DFT results

Task: estimate the an optimally tuned hybrid (PBE-based, with a spin-orbit correction) result for C1 Ga3 N3 Si1 (space group Pmn2_1).
Answer: theoretical optimally tuned hybrid-functional separation between the lowest direct gap and the fundamental gap 0.00 eV

Q: What does r2SCAN meta-GGA give for Hf2ZrTi3N6 (space group C2/m)?
A: The a-axis length is 5.411 Å, the length of lattice vector b is 9.373 Å, the c-axis length is 5.361 Å, the mass per unit volume is 8.766 g/cm³, the mean nearest-neighbour distance is 2.170 Å and the angle β between the conventional lattice vectors a and c is 109.7 deg.

Q: What does r2SCAN+rVV10 with HSE06 band edges give for N at the Se position (N_Se) in Cu1 Rb2 Se4 Ta1 (space group Fddd) (remark: further charges may be stable)?
A: The acceptor level (0/-) above E_v is 1.24 eV and the acceptor level (0/-) below E_c is 1.67 eV.

Task: estimate the r2SCAN meta-GGA result for Ag2 Al1 Pd1 Sc4 (space group R-3m).
Answer: C_abs/V of a small sphere in water (400–700 nm) 24 μm²/μm³ and C_abs/V of a small sphere in water (700–1350 nm) 8.9 μm²/μm³

Q: What does r2SCAN+rVV10 give for the (100) surface of C14H16Ag2F6N6O8S2 (space group C2/m) (ending in 2 H over 2 C and ON2, from the bulk band edges)?
A: The surface electron affinity (EA) is 2.6 eV.

Q: What does AM05 give for In2 N4 Sc1 Y1 (space group P4mm)?
A: The lowest optical phonon frequency at Γ (imaginary shown as negative) is 85.68 cm-1.

Task: estimate the r2SCAN meta-GGA result for Nb1 O6 Pu1 Rb1 (space group C2).
Answer: hole effective mass along [100] 5.5 m_e and hole effective mass along [010] 9.6 m_e

Task: estimate the DFT (PBEsol) result for Al1 Ga1 Nb1 Ti1 (space group Pmmm) (-2% isotropic strain within the (100) plane).
Answer: lowest optical phonon frequency at Γ (imaginary shown as negative) 163.1 cm-1

Q: What does r2SCAN+rVV10 give for CsCl-type TmTl(100)/cubic ZnAl2O4(100) (remark: this method failed a lab check: work of separation)?
A: The W_sep is 4.52 J m-2.

Task: estimate the r2SCAN meta-GGA result for Ge1 N2 Sc4 Si1 (space group P-6m2) (remark: metallic, and in good metals electrons carry most of the heat).
Answer: K/G 1.45, longitudinal sound velocity v_L 7.76 km s⁻¹, shear sound velocity 4.65 km s⁻¹, average acoustic velocity 5.14 km s⁻¹, characteristic Debye temperature Θ 619 K and theoretical minimum κ_L 1.5 W/(m K)

Q: What does HSE06+SOC give for holes in As1 O5 Sb1 (space group P2_12_12_1) (remark: The holes are so heavy that they may hop rather than move in bands, which the calculation assumes)?
A: The maximum S²σ/τ at 300 K is 10 ×10¹⁰ W/(m K² s), the maximum S²σ/τ at 600 K is 12 ×10¹⁰ W/(m K² s) and the maximum S²σ/τ at 900 K is 12 ×10¹⁰ W/(m K² s).

Q: What does r2SCAN+rVV10 give for Br3 Cu1 Rb1 (space group I4/mmm)?
A: The NN Cu–Br separation is 2.35 Å and the NN Rb–Br separation is 3.63 Å.

Task: estimate the r2SCAN+rVV10 result for Br4 Cd1 Cs1 Ga1 (space group P2_1/m).
Answer: ΔE_hull 100 meV per atom, cohesive energy 2.75 eV/atom and mass per unit volume 4.37 g/cm³

Q: What does MACE-MPA-0 (machine-learned potential) give for O6 Sr1 Te1 Zr1 (space group P312)?
A: The C44 is 32.83 GPa, the Poisson's ratio (Voigt–Reuss–Hill average) is 0.293, the v_L (polycrystal) is 5.359 km s⁻¹, the polycrystalline transverse sound velocity is 2.898 km s⁻¹ and the Debye temperature derived from elastic moduli is 385.5 K.

Task: estimate the r2SCAN+rVV10 result for Bi1 Ni2 Se2 (space group P6_3/mmc).
Answer: NN Ni–Se separation 2.39 Å and NN Bi–Ni separation 2.66 Å

Task: estimate the r2SCAN meta-GGA result for RbLiZn2O3 (space group P42/mnm) (at 300 K).
Answer: lattice thermal conductivity κ_L in the a direction 2.8 W/(m K), b-axis lattice thermal conductivity 2.8 W/(m K) and c-axis phonon thermal conductivity k_ph 6.0 W/(m K)

Q: What does r2SCAN meta-GGA give for Au6 Si1 Sn2 Sr3 (space group P-3m1)?
A: The number of 3p electrons per silicon atom in filled states is 3.5 and the mean energy of the filled silicon 3p states measured from the Fermi level is -4.18 eV.

Q: What does r2SCAN+rVV10 shifted to the HSE06 gap give for Cs1 P1 S6 Ta1 (space group P2_1/c)?
A: The refractive index n_b at 589 nm is 2.44, the n (λ = 589 nm, E nearly ⊥ ab) is 2.56 and the refractive index at 589 nm for light polarized at 10° to a is 2.72.

Q: What does r2SCAN+rVV10 give for C9H13ClCuN2O3 (space group P2_1)?
A: The valence-band effective DOS at 300 K is 7.1e+20 per cm³, the ΔE to next VB (same spin) is 0.00 eV and the energy offset to the valence-band maximum of the other spin channel is 0.26 eV.

Task: estimate the r2SCAN meta-GGA result for FeNiAu (space group Imm2).
Answer: V_zz at the Fe nucleus -1.56 ×10²¹ V/m², V_zz at the Ni nucleus 1.49 ×10²¹ V/m², magnitude of the Ni quadrupole coupling constant 5.85 MHz and max. NQR freq. (Ni) 2.93 MHz

Q: What does RPA@r2SCAN give for Hf1 N2 Zn1 (space group I-42d)?
A: The heat of formation is -1.0 eV/atom.

Q: What does HSE06+SOC give for Cd2Sn2Sb3As (space group C2)?
A: The undoped σ/τ along the least conducting axis at 300 K is 0.17 ×10¹⁸ per Ω m s, the undoped σ/τ along the least conducting axis at 600 K is 0.63 ×10¹⁸ per Ω m s and the undoped σ/τ along the least conducting axis at 900 K is 1.3 ×10¹⁸ per Ω m s.

Q: What does r2SCAN meta-GGA give for Al1 Pt5 (space group Cmmm)?
A: The theoretical band gap with SOC is 0.00 eV.

Task: estimate the DFT (PBEsol) result for Cu2 Pd1 (space group C2/m) (+2.4% [100] uniaxial strain).
Answer: average volume per atom 13 A^3/atom

Q: What does r2SCAN meta-GGA give for Au1 Ge4 Pd2 (space group R-3m)?
A: The ⟨V_Bader⟩(Pd) is 18.0 Å³, the ⟨V_Bader⟩(Au) is 22.2 Å³ and the ⟨V_Bader⟩(Ge) is 17.2 Å³.

Q: What does MACE-MPA-0 (machine-learned potential) give for Mg2 S4 Ti1 (space group P-3m1) (remark: without LO-TO splitting)?
A: The highest Γ-point phonon frequency is 410 cm-1.

Task: estimate the DD-RSH-CAM result for an Ag-site vacancy (V_Ag) in Ag1 In3 P2 Te2 (space group P-4m2).
Answer: acceptor level (0/-) above E_v 0.05 eV and acceptor level (0/-) below E_c 0.79 eV

Q: What does r2SCAN meta-GGA give for K1 Mo2 O8 Tl1 (space group P-3m1)?
A: The average volume per atom is 18 A^3/atom.

Q: What does r2SCAN meta-GGA give for D023 ZrAl3?
A: The real dielectric function ε_1(633 nm) is 5.8 and the imaginary relative permittivity (2nk) at 633 nm is 33.

Task: estimate the r2SCAN meta-GGA result for Cu1 In1 Mo2 O8 (space group C2/c).
Answer: C11 207 GPa, C12 87.2 GPa, C13 115 GPa, C22 162 GPa, C23 99.4 GPa and C33 270 GPa

Task: estimate the r2SCAN meta-GGA result for Ag1 Al1 La1 (space group C2/m).
Answer: number of 3p electrons per aluminum atom in filled states 2.3 and mean energy of the filled aluminum 3p states measured from the Fermi level -1.89 eV

Task: estimate the HSE06 hybrid DFT result for Ca2 Mn1 O6 V1 (space group P2_1/m).
Answer: maximum absolute local magnetic moment on Mn (atomic-sphere integration) 3.24 Bohr magnetons